Pd5Si2 (C2/c); GGA-PBEsol; unit-cell volume 402.0 Å³; number of formula units Z 4